Calculated properties

The 121Sb Mössbauer spectrum of Y6RuSb2 in P-62m was studied in r²SCAN+rVV10, where its isomer shift against InSb (Sb) equals 1.73 mm/s.